Calculated properties

With r2SCAN+rVV10, we obtain for Au1 Ba1 Sc1 Te3 (space group Pnma, #62) a quadrupole coupling size (Sc) of 8.56 MHz and a highest NQR line (Sc) of 1.82 MHz.
Calculations on Au2 La3 O1 (space group C2/c, #15) with r²SCAN yield a resistivity times mean free path along worst axis of 32.6 ×10⁻¹⁶ Ω m².
Calculations on Pt7 Sc3 Si4 (space group C2/m, #12) with r²SCAN yield a bulk modulus of 184 GPa.
Calculations on a neutral N-site vacancy (site 2 of 7) in In1 N7 Sc5 Y1 (space group Cm, #8) (28-atom cell) with r²SCAN yield a mean outward shift of the defect site's first shell of neighbours of 0.075 Å and a largest shift of a host atom of 0.166 Å.